Computed values

K$_3$Na$_2$PuO$_6$ (C2/m) was studied in r2SCAN, where its local magnetic moment on Pu equals 1.21 Bohr magnetons. Within r²SCAN+U, Rb3CeF6 (P21/c) is found to have a local magnetic moment on Ce of 0.93 Bohr magnetons. Within r2SCAN, Ti$_{12}$IrIn$_3$ (P4/mmm) is found to have a local magnetic moment on Ir of -0.13 Bohr magnetons. Within r2SCAN, K$_2$Be$_2$AmF$_8$ (R$\bar{3}$m) is found to have a local magnetic moment on Am of 6.43 Bohr magnetons.